Crystal  Space group  Functional  Remark  Result
HfZnPN  No. 166  r2SCAN + spin-orbit coupling  The undoped crystal's own electrons and holes change the coefficient by 10 μV/K or more up to 10¹⁹ per cm³ at 600 K and up to 10²⁰ at 900 K, and the second set's often at heavier doping and lower temperature too. Those values hang on the gap, and on giving electrons and holes the same relaxation time. r2SCAN usually makes a gap too narrow. HSE06 gives these bands a gap of 0.78 eV  thermopower S (undoped, a direction, 300 K) 180 μV K⁻¹; thermopower S (undoped, a direction, 600 K) 111 μV K⁻¹; thermopower S (undoped, a direction, 900 K) 86 μV K⁻¹; intrinsic S_cc(300 K) -96 μV K⁻¹; intrinsic S_cc(600 K) -34 μV K⁻¹; intrinsic S_cc(900 K) -32 μV K⁻¹
TaS5  No. 11  r2SCAN + spin-orbit coupling  The undoped crystal's own electrons and holes change the coefficient by 10 μV/K or more up to 10²¹ per cm³ at 300 K, up to 10²¹ at 600 K and up to 10²¹ at 900 K, and the second set's often at heavier doping and lower temperature too. Those values, of which some even have their sign reversed, hang on the overlap, and on giving electrons and holes the same relaxation time. r2SCAN can close a real gap. HSE06 gives these bands no gap  Seebeck coefficient S of the undoped material in its most conductive direction at 300 K -8 μV K⁻¹; Seebeck coefficient S of the undoped material in its most conductive direction at 600 K -14 μV K⁻¹; Seebeck coefficient S of the undoped material in its most conductive direction at 900 K -18 μV K⁻¹
zirconium triselenide  No. 63  r2SCAN + spin-orbit coupling  The undoped crystal's own electrons and holes change the coefficient by 10 μV/K or more up to 10¹⁹ per cm³ at 600 K and up to 10²⁰ at 900 K, and the second set's often at heavier doping and lower temperature too. Those values, of which some even have their sign reversed, hang on the gap, and on giving electrons and holes the same relaxation time. r2SCAN usually makes a gap too narrow  thermoelectric power of the undoped crystal at 300 K -331 μV K⁻¹; thermoelectric power of the undoped crystal at 600 K -252 μV K⁻¹; thermoelectric power of the undoped crystal at 900 K -221 μV K⁻¹
Ba2TeSe  No. 59  r2SCAN + spin-orbit coupling  -  thermopower S (undoped, a direction, 900 K) -546 μV K⁻¹; Seebeck coefficient S_b of the undoped material at 900 K -249 μV K⁻¹; intrinsic S_cc(900 K) -695 μV K⁻¹
As2Te5  No. 12  HSE06 + spin-orbit coupling  -  300 K undoped thermopower along the axis of third-highest σ 35 μV K⁻¹; 600 K undoped thermopower along the axis of third-highest σ 55 μV K⁻¹; 900 K undoped thermopower along the axis of third-highest σ 54 μV K⁻¹
Ca4SbAsO  No. 107  HSE06 + spin-orbit coupling  -  thermoelectric power of the undoped crystal at 900 K -246 μV K⁻¹
SrSnS2  No. 8  r2SCAN + spin-orbit coupling  The undoped crystal's own electrons and holes change the coefficient by 10 μV/K or more up to 10¹⁸ per cm³ at 900 K, and the second set's often at heavier doping and lower temperature too. Those values hang on the gap, and on giving electrons and holes the same relaxation time. r2SCAN usually makes a gap too narrow. HSE06 gives these bands a gap of 0.82 eV  Seebeck coefficient S of the undoped material in its most conductive direction at 300 K -128 μV K⁻¹; Seebeck coefficient S of the undoped material in its most conductive direction at 600 K -76 μV K⁻¹; Seebeck coefficient S of the undoped material in its most conductive direction at 900 K -57 μV K⁻¹; Seebeck coefficient S of the undoped material at 300 K along the axis of second-highest conductivity 113 μV K⁻¹; Seebeck coefficient S of the undoped material at 900 K along the axis of second-highest conductivity -31 μV K⁻¹
Li7Ge2  No. 65  r2SCAN + spin-orbit coupling  The undoped crystal's own electrons and holes change the coefficient by 10 μV/K or more up to 10²¹ per cm³ at 300 K, up to 10²¹ at 600 K and up to 10²¹ at 900 K, and the second set's often at heavier doping and lower temperature too. Those values, of which some even have their sign reversed, hang on the overlap, and on giving electrons and holes the same relaxation time. r2SCAN can close a real gap. HSE06 gives these bands no gap  intrinsic S_cc(300 K) -1 μV K⁻¹; intrinsic S_cc(600 K) -2 μV K⁻¹; intrinsic S_cc(900 K) -1 μV K⁻¹
Ba2HfTe2S2  No. 139  HSE06 + spin-orbit coupling  -  thermoelectric power of the undoped crystal at 300 K -160 μV K⁻¹; thermoelectric power of the undoped crystal at 600 K -129 μV K⁻¹; thermoelectric power of the undoped crystal at 900 K -115 μV K⁻¹
BiInSe2  No. 160  r2SCAN + spin-orbit coupling  The undoped crystal's own electrons and holes change the coefficient by 10 μV/K or more up to 10¹⁸ per cm³ at 300 K, up to 10¹⁹ at 600 K and up to 10²⁰ at 900 K, and the second set's often at heavier doping and lower temperature too. Those values hang on the gap, and on giving electrons and holes the same relaxation time. r2SCAN usually makes a gap too narrow. HSE06 gives these bands a gap of 0.20 eV  thermoelectric power of the undoped crystal at 300 K 5 μV K⁻¹; thermoelectric power of the undoped crystal at 600 K 28 μV K⁻¹; thermoelectric power of the undoped crystal at 900 K 32 μV K⁻¹
Ba2MgGa2P4  No. 12  r2SCAN + spin-orbit coupling  The undoped crystal's own electrons and holes change the coefficient by 10 μV/K or more up to 10¹⁹ per cm³ at 600 K and up to 10²⁰ at 900 K, and the second set's often at heavier doping and lower temperature too. Those values, of which some even have their sign reversed, hang on the gap, and on giving electrons and holes the same relaxation time. r2SCAN usually makes a gap too narrow. HSE06 gives these bands a gap of 0.91 eV  thermoelectric power of the undoped crystal at 300 K -197 μV K⁻¹; thermoelectric power of the undoped crystal at 600 K -104 μV K⁻¹; thermoelectric power of the undoped crystal at 900 K -70 μV K⁻¹
Ba2CdAs2  No. 36  r2SCAN + spin-orbit coupling  The undoped crystal's own electrons and holes change the coefficient by 10 μV/K or more up to 10¹⁸ per cm³ at 900 K, and the second set's often at heavier doping and lower temperature too. Those values hang on the gap, and on giving electrons and holes the same relaxation time. r2SCAN usually makes a gap too narrow. HSE06 gives these bands a gap of 1.03 eV  thermopower S (undoped, a direction, 900 K) -61 μV K⁻¹; Seebeck coefficient S_b of the undoped material at 600 K -474 μV K⁻¹; Seebeck coefficient S_b of the undoped material at 900 K -317 μV K⁻¹; intrinsic S_cc(600 K) -544 μV K⁻¹; intrinsic S_cc(900 K) -378 μV K⁻¹
Zr2Al4C5  R-3m  HSE06 + spin-orbit coupling  -  thermoelectric power of the undoped crystal at 300 K -10 μV K⁻¹; thermoelectric power of the undoped crystal at 600 K -18 μV K⁻¹; thermoelectric power of the undoped crystal at 900 K -21 μV K⁻¹
bismuth oxysulfide  No. 58  r2SCAN + spin-orbit coupling  The undoped crystal's own electrons and holes change the coefficient by 10 μV/K or more up to 10¹⁸ per cm³ at 900 K, and the second set's often at heavier doping and lower temperature too. Those values hang on the gap, and on giving electrons and holes the same relaxation time. r2SCAN usually makes a gap too narrow. HSE06 gives these bands a gap of 1.25 eV  thermoelectric power of the undoped crystal at 600 K -476 μV K⁻¹; thermoelectric power of the undoped crystal at 900 K -316 μV K⁻¹
Sr4AsNTe  Cmcm  r2SCAN + spin-orbit coupling  The undoped crystal's own electrons and holes change the coefficient by 10 μV/K or more up to 10¹⁹ per cm³ at 900 K, and the second set's often at heavier doping and lower temperature too. Those values hang on the gap, and on giving electrons and holes the same relaxation time. r2SCAN usually makes a gap too narrow. HSE06 gives these bands a gap of 1.13 eV  thermopower S (undoped, a direction, 600 K) -133 μV K⁻¹; thermopower S (undoped, a direction, 900 K) -84 μV K⁻¹; Seebeck coefficient S_b of the undoped material at 600 K -354 μV K⁻¹; Seebeck coefficient S_b of the undoped material at 900 K -313 μV K⁻¹; intrinsic S_cc(600 K) -128 μV K⁻¹; intrinsic S_cc(900 K) -79 μV K⁻¹
BaLaAgTe2Se  No. 63  HSE06 + spin-orbit coupling  -  thermoelectric power of the undoped crystal at 900 K -83 μV K⁻¹